r2SCAN+rVV10 predicts that TiSiTe (No. 129) has a shear elastic modulus of 41.3 GPa, a Young modulus of 99.2 GPa, a Poisson's ratio of 0.20, a mass density of 5.60 g/cc, an incompressibility K of 38.0 GPa and an elastic anisotropy index Aᵁ of 3.5.
DFT-r2SCAN gives Sr3RhIn3Ge2 (No. 189) a shear elastic modulus of 31.0 GPa, a Young modulus of 78.5 GPa, a Poisson's ratio of 0.26, a mass density of 6.28 g/cc, an incompressibility K of 55.0 GPa and an elastic anisotropy index Aᵁ of 0.60.
r2SCAN+rVV10 gives C28H20Cl6FeN4 (No. 2) a shear elastic modulus of 6.2 GPa, a Young modulus of 16.0 GPa, a Poisson's ratio of 0.29, a mass density of 1.72 g/cc, an incompressibility K of 12.4 GPa and an elastic anisotropy index Aᵁ of 1.4.
r2SCAN+rVV10 predicts that Rb4YbI6 (No. 167) has a shear elastic modulus of 7.7 GPa, a Young modulus of 19.4 GPa, a Poisson's ratio of 0.25, a mass density of 4.32 g/cc, an incompressibility K of 13.2 GPa and an elastic anisotropy index Aᵁ of 0.15.
DFT-r2SCAN gives TmNiB4 (No. 55) a shear elastic modulus of 158 GPa, a Young modulus of 380 GPa, a Poisson's ratio of 0.20, a mass density of 8.04 g/cc, an incompressibility K of 209 GPa and an elastic anisotropy index Aᵁ of 0.36.
DFT-r2SCAN gives AuSb (No. 225) a shear elastic modulus of 23.6 GPa, a Young modulus of 65.2 GPa, a Poisson's ratio of 0.38, a mass density of 11.4 g/cc, an incompressibility K of 93.8 GPa and an elastic anisotropy index Aᵁ of 6.9.
DFT-r2SCAN predicts that MgAg2Au (No. 139) has a shear elastic modulus of 32 GPa and a Young modulus of 87 GPa.
DFT-r2SCAN gives Sc2B2O (No. 38) a shear elastic modulus of 83 GPa and a Young modulus of 208 GPa.
DFT-r2SCAN predicts that Y3AgN (No. 74) has a shear elastic modulus of 46 GPa and a Young modulus of 118 GPa.
DFT-r2SCAN gives NiRh2Ga3 (No. 123) a shear elastic modulus of 59.1 GPa, a Young modulus of 161 GPa, a Poisson's ratio of 0.36, a mass density of 10.1 g/cc, an incompressibility K of 198 GPa and an elastic anisotropy index Aᵁ of 1.2.
DFT-r2SCAN predicts that Ba3Ga3N5 (No. 15) has a shear elastic modulus of 31.1 GPa, a Young modulus of 83.1 GPa, a Poisson's ratio of 0.34, a mass density of 5.99 g/cc, an incompressibility K of 84.3 GPa and an elastic anisotropy index Aᵁ of 1.5. As measured, it has a density of 6.004 g/cm³ (monoclinic, calculated from X-ray cell).
DFT-r2SCAN gives HfFeRuGe (No. 216) a shear elastic modulus of 110 GPa, a Young modulus of 283 GPa, a Poisson's ratio of 0.29, a mass density of 12 g/cc, an incompressibility K of 220 GPa and an elastic anisotropy index Aᵁ of 0.02.
DFT-r2SCAN gives Na4Mg(SCN)6 (No. 163) a shear elastic modulus of 9 GPa and a Young modulus of 22 GPa.
DFT-r2SCAN predicts that Nb17V6Tc8O16 (P4/mmm) has a shear elastic modulus of 144 GPa and a Young modulus of 366 GPa.
DFT-r2SCAN predicts that Sr2NiIn2 (No. 12) has a shear elastic modulus of 17.2 GPa, a Young modulus of 44.8 GPa, a Poisson's ratio of 0.30, a mass density of 5.37 g/cc, an incompressibility K of 37.7 GPa and an elastic anisotropy index Aᵁ of 0.85.
DFT-r2SCAN predicts that LiFe4N4 (No. 11) has a shear elastic modulus of 50 GPa and a Young modulus of 132 GPa.
DFT-r2SCAN predicts that LaPtGaN (No. 129) has a shear elastic modulus of 56.4 GPa, a Young modulus of 149 GPa, a Poisson's ratio of 0.32, a mass density of 9.82 g/cc, an incompressibility K of 135 GPa and an elastic anisotropy index Aᵁ of 0.56.
DFT-r2SCAN gives AcH2 (No. 225) a shear elastic modulus of 32.9 GPa, a Young modulus of 82.7 GPa, a Poisson's ratio of 0.26, a mass density of 7.34 g/cc, an incompressibility K of 56.5 GPa and an elastic anisotropy index Aᵁ of 1.1. In experiments on it, the density is 8.35 g/cm³ (fcc).
DFT-r2SCAN gives AgCu2F4 (No. 15) a shear elastic modulus of 10.7 GPa, a Young modulus of 30.3 GPa, a Poisson's ratio of 0.42, a mass density of 5.91 g/cc and an incompressibility K of 48.7 GPa.
r2SCAN+rVV10 predicts that TlGeI3 (No. 62) has a shear elastic modulus of 11 GPa and a Young modulus of 27 GPa.
DFT-r2SCAN predicts that Ag2Sc2ZrS6 (No. 162) has a shear elastic modulus of 20.8 GPa, a Young modulus of 56.4 GPa, a Poisson's ratio of 0.36, a mass density of 4.31 g/cc, an incompressibility K of 64.7 GPa and an elastic anisotropy index Aᵁ of 5.5.
DFT-r2SCAN predicts that rock salt CaTe (No. 225) has a shear elastic modulus of 26 GPa and a Young modulus of 65 GPa.
DFT-r2SCAN predicts that LaMgFeAl2 (No. 123) has a shear elastic modulus of 47.8 GPa, a Young modulus of 115 GPa, a Poisson's ratio of 0.20, a mass density of 4.33 g/cc, an incompressibility K of 62.9 GPa and an elastic anisotropy index Aᵁ of 1.6.
DFT-r2SCAN gives FeCo2 (No. 12) a shear elastic modulus of 113 GPa, a Young modulus of 286 GPa, a Poisson's ratio of 0.26, a mass density of 8.55 g/cc, an incompressibility K of 200 GPa and an elastic anisotropy index Aᵁ of 0.67.
DFT-r2SCAN gives La2Mg (No. 139) a shear elastic modulus of 20 GPa and a Young modulus of 48 GPa.
DFT-r2SCAN gives Ti4PdCu (No. 65) a shear elastic modulus of 53.5 GPa, a Young modulus of 143 GPa, a Poisson's ratio of 0.33, a mass density of 6.39 g/cc, an incompressibility K of 142 GPa and an elastic anisotropy index Aᵁ of 1.9.
DFT-r2SCAN predicts that AgBi2NbO6 (P21/c) has a shear elastic modulus of 40.8 GPa, a Young modulus of 104 GPa, a Poisson's ratio of 0.27, a mass density of 8.06 g/cc, an incompressibility K of 66.6 GPa and an elastic anisotropy index Aᵁ of 1.4.
r2SCAN+rVV10 predicts that SrAl2Te4 (Cccm) has a shear elastic modulus of 17.8 GPa, a Young modulus of 44.2 GPa, a Poisson's ratio of 0.24, a mass density of 4.66 g/cc, an incompressibility K of 27.9 GPa and an elastic anisotropy index Aᵁ of 0.56.
r2SCAN+rVV10 gives AgGaSiTe4 (No. 82) a shear elastic modulus of 16 GPa and a Young modulus of 41 GPa.
DFT-r2SCAN predicts that KNaMg2Si4O10F2 (C2/m) has a shear elastic modulus of 28.6 GPa, a Young modulus of 75.9 GPa, a Poisson's ratio of 0.33, a mass density of 2.90 g/cc, an incompressibility K of 56.1 GPa and an elastic anisotropy index Aᵁ of 20.
DFT-r2SCAN gives Mg8Pd2Pt (Immm) a shear elastic modulus of 32 GPa and a Young modulus of 84 GPa.
DFT-r2SCAN predicts that Y3RhPd2 (No. 123) has a shear elastic modulus of 31.2 GPa, a Young modulus of 85.0 GPa, a Poisson's ratio of 0.36, a mass density of 7.71 g/cc, an incompressibility K of 102 GPa and an elastic anisotropy index Aᵁ of 0.18.